Calculated properties

- FeNi$_3$(100)/dimolybdenum carbide (111) stack: r2SCAN+rVV10 work of separation 4.25 J/m², shortest distance across 2.16 Å, contact potential 0.714 eV